DFT results

Q: What does r2SCAN give for Ga2Sr7Te8 (R-3m)?
A: The volume of the conventional unit cell (hexagonal axes) is 1860 Å³, the number of atoms in the cell is 51 and the volume per atom is 36.47 Å³.